Sb4BNAs4 in I-4, tetragonal was studied in HSE06, where its calculated electronic band gap equals 0.18 eV. Within r2SCAN+U, layered LiCoO2 in R-3m (at 600 K) is found to have a median free path of the heat carriers of 11 nm, a median velocity of the phonons responsible for heat conduction of 5.0 km s⁻¹ and a median lifetime of the phonons responsible for heat conduction of 2.0 ps. Mo3Rh5 in Cmmm, orthorhombic was studied in r²SCAN, where its mean Mo Bader volume equals 13.1 Å^3 and its mean Rh Bader volume equals 15.0 Å^3. La3Pt2AgIn3 in P-62m, hexagonal was studied in r²SCAN, where its ΔHf equals -0.93 eV/atom. Within a fit to the RPA's screening (on r2SCAN's bands), CuZnGa2Si3BN8 in Pc, monoclinic is found to have a screening parameter μ of 1.46 Å⁻¹. ordered Cd0.25Zn0.75Se in Amm2, orthorhombic (300 K) was studied in r2SCAN+rVV10, where its 50% quantile of the κL-weighted phonon frequency distribution equals 37 cm-1 and its 90% quantile of the κL-weighted phonon frequency distribution equals 94 cm-1. Within HSE06, Na2Ni2TiS4 in C2/m, monoclinic is found to have a calculated electronic band gap of 0.92 eV. Within r²SCAN, LaAg2GaSn in P4/nmm, tetragonal is found to have a K0 of 78 GPa.